Simulation summary

TiSn8GeO20 in Cmm2 (temperature: 300, mass of: Ge, mass: 47.9) was studied in Boltzmann equation in r²SCAN, with Ge's mass set to 47.9, where its share of the lattice thermal conductivity that is tunnelling between modes at 300 K by the Boltzmann equation in r2SCAN, with one element's mass changed equals 4.72 %, its share of the heat-carrying phonons' scattering that is by four-phonon collisions at 300 K by the Boltzmann equation in r2SCAN, with one element's mass changed equals 5.2 %, its free path beyond which half of the heat is carried at 300 K by the Boltzmann equation in r2SCAN, with one element's mass changed equals 64.9 nm, its lattice thermal conductivity along a at 300 K by the Boltzmann equation in r2SCAN, with one element's mass changed equals 17.05 W/(m K), its lattice thermal conductivity along b at 300 K by the Boltzmann equation in r2SCAN, with one element's mass changed equals 15.78 W/(m K) and its lattice thermal conductivity along c at 300 K by the Boltzmann equation in r2SCAN, with one element's mass changed equals 19.63 W/(m K).
Within Boltzmann equation in r²SCAN+rVV10, with Bi's mass set to 103, BiRhS in P2_13 (temperature: 300, mass of: Bi, mass: 103.0) is found to have a share of the lattice thermal conductivity that is tunnelling between modes at 300 K by the Boltzmann equation in r2SCAN, with one element's mass changed of 0.36 %, a share of the heat-carrying phonons' scattering that is by four-phonon collisions at 300 K by the Boltzmann equation in r2SCAN, with one element's mass changed of 3.1 %, a free path beyond which half of the heat is carried at 300 K by the Boltzmann equation in r2SCAN, with one element's mass changed of 114.8 nm, a lattice thermal conductivity along a at 300 K by the Boltzmann equation in r2SCAN, with one element's mass changed of 17.09 W/(m K), a lattice thermal conductivity along b at 300 K by the Boltzmann equation in r2SCAN, with one element's mass changed of 17.09 W/(m K) and a lattice thermal conductivity along c at 300 K by the Boltzmann equation in r2SCAN, with one element's mass changed of 17.09 W/(m K).